Computed values

| Compound | Symmetry | Functional | Remark | Result |
|---|---|---|---|---|
| Ca4Bi2O9 | P-3c1 | r2SCANh | - | total spin moment per formula unit 0.00 μB |
| Mn$_6$FeCoNi$_4$ | I4/mmm | GGA-PBEsol | another spin order may be lower | magnetic moment 24.56 μB per formula unit |
| Sc$_2$Ti$_2$O$_7$ | Fd$\bar{3}$m | HSE06 hybrid DFT | - | total magnetic moment 0.00 μB per formula unit |
| pyrite-type PbO$_2$ | - | r2SCAN+rVV10 | - | magnetic moment per formula unit 0.00 μB |
| BaMg$_2$N$_2$ | P$\bar{3}$m1 | r2SCAN+rVV10 | - | magnetic moment 0.00 μB per formula unit |
| LaAcCoAlO$_6$ | P4/nmm | r2SCAN meta-GGA | - | net magnetic moment 0.00 μB per formula unit |
| RbTiF4 | P4/mbm | r2SCAN+U | - | total magnetic moment 0.00 μB per formula unit |
| In$_2$GeSe | I$\bar{4}$2d | r2SCAN+rVV10 | - | total magnetic moment 0.00 μB per formula unit |
| ZrCrAlC | P$\bar{6}$m2 | GGA-PBEsol | another spin order may be lower | net moment 1.25 μB/formula unit |
| CsTcO$_4$ | Pnma | r2SCAN meta-GGA | - | total spin moment 0.00 μB/formula unit |
| Pd2RhTe3 | Pnma | r2SCAN meta-GGA | - | magnetic moment per formula unit 0.00 μB |
| Ca$_2$Co$_7$ | R$\bar{3}$m | r2SCAN meta-GGA | - | magnetic moment per formula unit 11.49 μB |
| Sc$_2$Bi | P4/nmm | r2SCAN+rVV10 | the magnetic order is undecided | total magnetic moment per formula unit 0.46 μB |
| VIr$_2$ | I4$_1$/amd | vdW-DF2 | - | magnetic moment per formula unit 0.00 μB |
| Mg(IO$_3$)$_2$ | P$\bar{3}$ | HSE06+D3 | - | magnetic moment 0.00 μB per formula unit |
| Ti2S3 | C2/m | r2SCAN+rVV10 | the magnetic order is undecided | net magnetic moment 0.00 μB per formula unit |